First-principles data

Crystal, Symmetry, Method, Result
TbRh2Ge2, I4/mmm, "ab initio molecular dynamics (r2SCAN, at a learned potential's melting point)", "latent heat of melting from ab initio MD 161.5 kJ/mol; ΔV_fus/V_solid 6.0 %; mean atomic volume of the crystal at the computed melting point from first-principles molecular dynamics 18.52 Å3/atom; ρ_liq at the calculated Tm (AIMD) 8.63 g/cm3; liquid-phase diffusion constant ⟨D⟩ averaged over all atoms at the computed melting point, from DFT-MD 1.9 10⁻⁵ cm²/s; electronic DOS at EF of the melt from ab initio molecular dynamics at the calculated melting temperature 0.55 per eV and atom"
LaRu4P4, #123, r²SCAN, E_hull 55 meV per atom; cohesion energy 5.61 eV atom⁻¹; Fermi-level density of states 0.44 per eV per atom; bare Sommerfeld coefficient 9.27 mJ/(mol K²); crystal density 6.87 g/cm3